DFT results

Task: estimate the r2SCAN meta-GGA result for a neutral Ba vacancy in BaIrIn4 (Pmma) (Ba-rich).
Answer: formation energy before relaxation 3.22 eV and change in net magnetisation 0.0 μB

Task: estimate the HSE06 hybrid DFT result for Cd2Pb3S5 (R3m).
Answer: calculated min. direct gap 1.719 eV

Q: What does r2SCAN meta-GGA give for La2PuS5 (Pnma)?
A: The average net Bader charge per La atom is 1.93 e, the average net Bader charge per Pu atom is 1.98 e and the average net Bader charge per S atom is -1.17 e.

Task: estimate the r2SCAN meta-GGA result for WC-type TeZr (+0.8% equibiaxial strain in (10-10)).
Answer: mean density of states in a window of roughly ±0.2 eV centred on E_F 0.142 states/eV per atom, total energy per atom referenced to zero strain 1.640 meV atom⁻¹ and average in-plane normal stress (+ tensile, − compressive) 1.379 GPa

Q: What does PET-OMat-S (machine-learned potential) give for FeMgPd2 (Pmmm) (remark: not the ground state)?
A: The G_Hill is 40.06 GPa, the aggregate Young's modulus Y (VRH) is 108.0 GPa, the maximum zone-centre vibrational frequency of the computational cell is 281.4 cm⁻¹, the Hill-averaged Poisson ratio is 0.348, the longitudinal acoustic velocity (polycrystalline average) is 4.617 km s⁻¹ and the polycrystalline shear wave velocity is 2.229 km s⁻¹.

Q: What does r²SCAN+rVV10 give for Cl7Nb3Po (P6_3mc)?
A: The distance to the convex hull is 18 meV atom⁻¹, the atomization energy per atom is 4.38 eV per atom, the ρ_calc is 4.36 g/cm^3 and the formation energy per atom including spin-orbit coupling is -1.466 eV per atom.

Q: What does r2SCAN meta-GGA give for La2Cu4InSn3 (P-4m2)?
A: The absorptive part ε_2 of the interband dielectric function averaged from 800 to 2500 nm is 24.

Task: estimate the r2SCAN meta-GGA result for Al2Dy3Ni6 (Im-3m).
Answer: ħω_max 43 meV

Q: What does r2SCAN meta-GGA give for DyAl (Pm-3m)?
A: The G is 38.6 GPa, the Young's modulus (Y) is 97.5 GPa, the Poisson's ratio (μ) is 0.26, the ρ_calc is 6.84 g/cm^3, the bulk modulus is 68.5 GPa and the universal elastic anisotropy (A_U) is 4.1.
As measured, DyAl (cubic) has a density of 6.298 g/cm³ (X-ray density).

Q: What does r²SCAN+rVV10 give for C14H12Br2S3 (P21212)?
A: The distance between the nearest carbon and hydrogen atoms is 1.08 Å, the first-neighbor distance r(C–C) is 1.39 Å, the distance between the nearest carbon and sulfur atoms is 1.84 Å, the distance between the nearest carbon and bromine atoms is 1.91 Å and the first-neighbor distance r(S–S) is 2.04 Å.

Q: What does HSE06 hybrid DFT give for SrZrTeO6 (P312)?
A: The calculated E_g (direct) is 4.62 eV.

Q: What does r2SCAN meta-GGA give for TaCuZnGa (Pmmm)?
A: The interband imaginary permittivity ε″ at 3 eV is 16 and the interband imaginary permittivity ε″ at 5 eV is 12.

Q: What does r2SCAN meta-GGA give for CaCuGa4 (Cmcm)?
A: The average net Bader charge per Ca atom is 1.34 e, the average net Bader charge per Cu atom is -0.55 e and the average net Bader charge per Ga atom is -0.20 e.

Q: What does r2SCAN meta-GGA give for LaInGa2 (P4/mmm)?
A: The per-atom electron population of the occupied La(5d) states is 2.5, the La 5d-band center vs. E_F (occupied states) is -2.23 eV, the per-atom electron population of the occupied La(4f) states is 0.1, the La 4f-band center vs. E_F (occupied states) is -1.31 eV, the per-atom electron population of the occupied In(5s) states is 1.1 and the In 5s-band center vs. E_F (occupied states) is -5.12 eV.

Q: What does r²SCAN+U shifted to the HSE06 gap give for KNaV4O9·2H2O (C2/c)?
A: The static refractive index n(0) is 1.76, the high-frequency relative permittivity is 3.09, the index of refraction n for 589 nm light is 1.79, the birefringence in the long-wavelength limit is 0.204, the 589 nm birefringence is 0.212 and the Abbe number is 32.

Q: What does r2SCAN meta-GGA give for monoclinic F6KRb2Sc?
A: The average net Bader charge per Rb atom is 0.91 e, the average net Bader charge per K atom is 0.89 e, the average net Bader charge per Sc atom is 2.23 e and the average net Bader charge per F atom is -0.82 e.